[HSEsol] Cd₂MgTe₃ in Cc: volume per atom = 33.7 Å³/atom
[r2SCAN+rVV10] ordered PtSb₀.₅As₁.₅ in P2₁: volume per atom = 19.1 Å³/atom
[r2SCAN meta-GGA] TiTaN in Pnma: volume per atom = 12.8 Å³/atom
[r2SCAN meta-GGA] InPdCa in P6̄2m: volume per atom = 22.5 Å³/atom
[r2SCAN meta-GGA] RhRbCs₂Cl₆ in Fm3̄m: volume per atom = 31.8 Å³/atom
[r2SCAN meta-GGA] Fe₃V₄Zr₂C₃ in C2/c: volume per atom = 12.4 Å³/atom
[r2SCAN meta-GGA] Pt₃Mo in P4/mmm: volume per atom = 15.2 Å³/atom
[MACE-MPA-0 (machine-learned potential)] Mn₂Sr₃O₅ in Immm: volume per atom = 15.5 Å³/atom
[r2SCAN meta-GGA] HgLaMg₂P₃ in P6₃/mmc, +2.4% uniaxial deformation along [112̄0]: volume per atom = 24.4 Å³/atom
[r2SCAN meta-GGA] Cr₀.₀₆₂Zn₀.₉₃₈O in P6₃mc, random solid solution: volume per atom = 11.9 Å³/atom
[r2SCAN meta-GGA] InSr₂Ge in Amm2: volume per atom = 32.5 Å³/atom
[r2SCAN meta-GGA] Ni9S8 in C222: volume per atom = 14.0 Å³/atom